| crystal | symmetry | system | method | remark | total magnetic moment per atom [Bohr magnetons per atom] |
|---|---|---|---|---|---|
| Tc(SO4)2 | C2/c | - | r2SCAN+rVV10 | - | 0.00 |
| orthorhombic Zr2V3IrGa2 | Imm2 | - | mBEEF | - | 0.72 |
| triclinic Nb3V(PO4)6 | P1 | - | r2SCAN+U | - | 0.06 |
| rhombohedral Sr2MgNi16 | R3m | - | DFT-r2SCAN | - | 0.45 |
| monoclinic Co2Ni3Pt3Al4 | Pc | 2/2 SL | DFT-r2SCAN | - | 0.31 |
| tetragonal Fe2Pd9Cu | P4/mmm | - | mTASK | - | 0.84 |
| triclinic C14H26CoO6 | P-1 | - | r2SCAN+rVV10 | - | 0.06 |
| ZnNi5 | Cmmm | +3% uniaxial strain along [100], other dimensions held | DFT-PBEsol | - | 0.34 |
| orthorhombic V3Ir2Pt3 | Immm | - | DFT-r2SCAN | - | 0.08 |
| Rh2MnIn | P4/mmm | spins parallel | PBEsol+SOC | - | 1.08 |
| monoclinic TlTaO3F2 | Cc | - | DFT-HSE06 | - | 0.00 |
| tetragonal Ta4Bi | I4/mmm | - | r2SCAN+rVV10 | - | 0.00 |
| MgZn8As2Se6 | Imm2 | - | r2SCAN+rVV10 | - | 0.00 |
| C15 ZrMo2 | - | - | r2SCAN+D3 | - | 0.00 |
| tetragonal Fe4Ir | I4/m | - | DFT-r2SCAN | - | 2.40 |
| GdYO2Se | P3m1 | - | DFT-r2SCAN | - | 0.00 |
| cubic Fe2CrGe | Fm-3m | - | DFT-r2SCAN | - | 0.00 |
| rhombohedral Sc2MnAlO6 | R3 | - | AM05 | - | 0.40 |
| monoclinic VCoFe6Pt2Ni6 | Cm | - | DFT-PBEsol | doubtful | 1.15 |
| tetragonal KZr4Cu2Si4P2Se2F | I4/mmm | - | r2SCAN+rVV10 | - | 0.00 |
| CaVC | C2/m | - | DFT-r2SCAN | - | 0.00 |
| monoclinic Pu2Cl5 | C2/c | - | r2SCAN+rVV10 | - | 1.57 |
| YZrAs | I4/mmm | - | DFT-r2SCAN | - | 0.13 |
| tetragonal Eu5Ge3 | I4/mcm | - | DFT-r2SCAN | - | 4.39 |